Calculated properties

tetragonal ScSn2 in I41/amd was studied in DFT-r2SCAN, where its mean phonon frequency ⟨ω⟩ for Sc atoms equals 171 cm^-1 and its mean phonon frequency ⟨ω⟩ for Sn atoms equals 105 cm^-1.

Within DFT-r2SCAN, CuMgP4O12 in C2/c is found to have a mean phonon frequency ⟨ω⟩ for Cu atoms of 202 cm^-1, a mean phonon frequency ⟨ω⟩ for Mg atoms of 314 cm^-1, a mean phonon frequency ⟨ω⟩ for P atoms of 643 cm^-1 and a mean phonon frequency ⟨ω⟩ for O atoms of 534 cm^-1.

Within DFT-r2SCAN, monoclinic silver arsenate (Ag3AsO4) in C2/c is found to have a mean phonon frequency ⟨ω⟩ for Ag atoms of 94 cm^-1, a mean phonon frequency ⟨ω⟩ for As atoms of 307 cm^-1 and a mean phonon frequency ⟨ω⟩ for O atoms of 423 cm^-1.

orthorhombic MgMn3Se4 in Pmn21 was studied in r2SCAN+rVV10, where its mean phonon frequency ⟨ω⟩ for Mg atoms equals 246 cm^-1, its mean phonon frequency ⟨ω⟩ for Mn atoms equals 162 cm^-1 and its mean phonon frequency ⟨ω⟩ for Se atoms equals 140 cm^-1.

orthorhombic HgZn2O3 in Fdd2 was studied in DFT-r2SCAN, where its mean phonon frequency ⟨ω⟩ for Hg atoms equals 67 cm^-1, its mean phonon frequency ⟨ω⟩ for Zn atoms equals 177 cm^-1 and its mean phonon frequency ⟨ω⟩ for O atoms equals 410 cm^-1.

Within r2SCAN+U+rVV10, triclinic Mn5O9F in P1 is found to have a mean phonon frequency ⟨ω⟩ for Mn atoms of 322 cm^-1, a mean phonon frequency ⟨ω⟩ for O atoms of 490 cm^-1 and a mean phonon frequency ⟨ω⟩ for F atoms of 333 cm^-1.

Within r2SCAN+rVV10, CaAgBi in P63mc is found to have a mean phonon frequency ⟨ω⟩ for Ca atoms of 151 cm^-1, a mean phonon frequency ⟨ω⟩ for Ag atoms of 85 cm^-1 and a mean phonon frequency ⟨ω⟩ for Bi atoms of 82 cm^-1.

orthorhombic Ca3MoN4 in Pmn21 was studied in DFT-r2SCAN, where its mean phonon frequency ⟨ω⟩ for Ca atoms equals 227 cm^-1, its mean phonon frequency ⟨ω⟩ for Mo atoms equals 277 cm^-1 and its mean phonon frequency ⟨ω⟩ for N atoms equals 484 cm^-1.

Within r2SCAN+rVV10, C12H6MnN2O4 in C2/c is found to have a mean phonon frequency ⟨ω⟩ for Mn atoms of 181 cm^-1, a mean phonon frequency ⟨ω⟩ for C atoms of 895 cm^-1, a mean phonon frequency ⟨ω⟩ for O atoms of 490 cm^-1, a mean phonon frequency ⟨ω⟩ for N atoms of 723 cm^-1 and a mean phonon frequency ⟨ω⟩ for H atoms of 1669 cm^-1.

Within DFT-r2SCAN, tetragonal Zn2SnGeP4 in I-4 is found to have a mean phonon frequency ⟨ω⟩ for Zn atoms of 151 cm^-1, a mean phonon frequency ⟨ω⟩ for Sn atoms of 141 cm^-1, a mean phonon frequency ⟨ω⟩ for Ge atoms of 195 cm^-1 and a mean phonon frequency ⟨ω⟩ for P atoms of 305 cm^-1.

Within DFT-r2SCAN, monoclinic CuMg(SeO3)2 in C2/m is found to have a mean phonon frequency ⟨ω⟩ for Cu atoms of 212 cm^-1, a mean phonon frequency ⟨ω⟩ for Mg atoms of 292 cm^-1, a mean phonon frequency ⟨ω⟩ for Se atoms of 254 cm^-1 and a mean phonon frequency ⟨ω⟩ for O atoms of 447 cm^-1.

Within DFT-r2SCAN, BaCu4TiO(PO4)4 in P4212 is found to have a mean phonon frequency ⟨ω⟩ for Ba atoms of 89 cm^-1, a mean phonon frequency ⟨ω⟩ for Cu atoms of 210 cm^-1, a mean phonon frequency ⟨ω⟩ for Ti atoms of 354 cm^-1, a mean phonon frequency ⟨ω⟩ for P atoms of 634 cm^-1 and a mean phonon frequency ⟨ω⟩ for O atoms of 512 cm^-1.

SrAlGeF in P4/nmm was studied in DFT-r2SCAN, where its mean vibrational frequency equals 196 cm^-1, its Debye temperature θ_D from the average phonon frequency equals 376 K, its largest frequency gap in the phonon band structure equals 17 cm^-1, its zero-point energy equals 36.4 meV/atom and its c_v at 298 K equals 0.444 J/g·K.

Within DFT-r2SCAN, half-Heusler TiIrAs in F-43m is found to have a mean phonon frequency ⟨ω⟩ for Ti atoms of 265 cm^-1, a mean phonon frequency ⟨ω⟩ for Ir atoms of 133 cm^-1 and a mean phonon frequency ⟨ω⟩ for As atoms of 196 cm^-1.

Within DFT-r2SCAN, ScGa(BO3)2 in R-3 is found to have a mean phonon frequency ⟨ω⟩ for Sc atoms of 269 cm^-1, a mean phonon frequency ⟨ω⟩ for Ga atoms of 227 cm^-1, a mean phonon frequency ⟨ω⟩ for B atoms of 901 cm^-1 and a mean phonon frequency ⟨ω⟩ for O atoms of 531 cm^-1.

Within r2SCAN+U, Y2TiVO6 in P21/c is found to have a mean phonon frequency ⟨ω⟩ for Y atoms of 174 cm^-1, a mean phonon frequency ⟨ω⟩ for Ti atoms of 321 cm^-1, a mean phonon frequency ⟨ω⟩ for V atoms of 280 cm^-1 and a mean phonon frequency ⟨ω⟩ for O atoms of 418 cm^-1.

Within DFT-r2SCAN, G-lanthanum disilicate in P21/c is found to have a mean phonon frequency ⟨ω⟩ for La atoms of 131 cm^-1, a mean phonon frequency ⟨ω⟩ for Si atoms of 596 cm^-1 and a mean phonon frequency ⟨ω⟩ for O atoms of 464 cm^-1.

Within DFT-r2SCAN, monoclinic Cu2HgSnTeS3 in Cm is found to have a mean vibrational frequency of 157 cm^-1, a Debye temperature θ_D from the average phonon frequency of 301 K, a largest frequency gap in the phonon band structure of 25 cm^-1, a zero-point energy of 29.1 meV/atom and a c_v at 298 K of 0.280 J/g·K.

Within r2SCAN+rVV10, orthorhombic potassium triselenide (K2Se3) in Cmc21 is found to have a mean phonon frequency ⟨ω⟩ for K atoms of 112 cm^-1 and a mean phonon frequency ⟨ω⟩ for Se atoms of 118 cm^-1.

Within DFT-r2SCAN, monoclinic AgTeO4 in P21/c is found to have a mean phonon frequency ⟨ω⟩ for Ag atoms of 146 cm^-1, a mean phonon frequency ⟨ω⟩ for Te atoms of 243 cm^-1 and a mean phonon frequency ⟨ω⟩ for O atoms of 436 cm^-1.

tau-MnAl in P4/mmm was studied in DFT-r2SCAN, where its mean phonon frequency ⟨ω⟩ for Mn atoms equals 198 cm^-1 and its mean phonon frequency ⟨ω⟩ for Al atoms equals 284 cm^-1.

thiospinel zinc thiochromite was studied in DFT-r2SCAN, where its mean phonon frequency ⟨ω⟩ for Zn atoms equals 150 cm^-1, its mean phonon frequency ⟨ω⟩ for Cr atoms equals 243 cm^-1 and its mean phonon frequency ⟨ω⟩ for S atoms equals 279 cm^-1.

GdFeO3-type TbVO3 was studied in r2SCAN+U, where its mean phonon frequency ⟨ω⟩ for Tb atoms equals 135 cm^-1, its mean phonon frequency ⟨ω⟩ for V atoms equals 312 cm^-1 and its mean phonon frequency ⟨ω⟩ for O atoms equals 436 cm^-1.

Within r2SCAN+rVV10, MgIn2SnAs4 in I-42m is found to have a mean phonon frequency ⟨ω⟩ for Mg atoms of 247 cm^-1, a mean phonon frequency ⟨ω⟩ for In atoms of 120 cm^-1, a mean phonon frequency ⟨ω⟩ for Sn atoms of 135 cm^-1 and a mean phonon frequency ⟨ω⟩ for As atoms of 167 cm^-1.